DFT results

Crystal, Space group, Case, Method, Remark, Result
Ag2CdSnSe4, Pm, -, DFT-HSE06, -, calculated VBM–CBM gap 0.00 eV
Fe5Co6Si, Immm, -, DFT-r2SCAN, -, (ρλ)_max (worst transport axis) 16.9 ×10⁻¹⁶ Ω m²; degree of spin polarization of the current 83 %
Mg6AuBi2, P-62m, "(10-10) surface, 19.8 Å film", SCAN+rVV10, -, vacuum work function 3.85 eV
MgO, -, nearest-neighbor Sc_{Mg}–H_{i} pair, DFT-HSE06, -, metastable (+/2+) defect level above the top of the valence band 5.00 eV; metastable (+/2+) defect level below the bottom of the conduction band 1.54 eV; metastable (0/+) defect level above the top of the valence band 3.03 eV; metastable (0/+) defect level below the bottom of the conduction band 3.51 eV
Y3TaO7, C2221, "Mg on Y's site, site 8c at 0.23 0.27 0.26", DFT-HSE06, -, (2+/3+) defect level above the top of the valence band 0.73 eV; (2+/3+) defect level below the bottom of the conduction band 4.41 eV; (+/2+) defect level above the top of the valence band 1.00 eV; (+/2+) defect level below the bottom of the conduction band 4.14 eV; (−/+) defect level above the top of the valence band 1.11 eV; (−/+) defect level below the bottom of the conduction band 4.03 eV
hexagonal WO3, P6/mmm, conduction electrons, r2SCAN+SOC, "The undoped crystal's own electrons and holes change the coefficient by 10 μV/K or more up to 10¹⁸ per cm³ at 900 K, and the second set's often at heavier doping and lower temperature too. Those values hang on the gap, and on giving electrons and holes the same relaxation time. r2SCAN usually makes a gap too narrow. HSE06 gives these bands a gap of 1.68 eV", thermopower S with 1e+18 carriers/cm³ at 300 K -477 μV/K; thermopower S with 1e+19 carriers/cm³ at 300 K -294 μV/K; thermopower S with 1e+20 carriers/cm³ at 300 K -149 μV/K; thermopower S with 1e+21 carriers/cm³ at 300 K -25 μV/K
RbKBiF6, P-31c, -, DFT-HSE06, -, size of the largest magnetic moment inside any bismuth atomic sphere 0.15 μ_B; size of the largest magnetic moment inside any fluorine atomic sphere 0.12 μ_B
C14H8Ag2N8, P-1, -, r2SCAN+rVV10, -, hole density-of-states effective mass 5.4 m₀; effective density of states in the valence band at 300 K 3.1e+20 per cm³; ΔE(VB1–VB2) 0.02 eV